We ran HSE06 on B2 PdIn and found that its unit cell volume (Z = 1) is 35.07 Å³.
When ZnScS2 (R-3m) is calculated with SCAN, the unit cell volume (hexagonal axes) is 210.4 Å³ and the number of formula units Z is 3.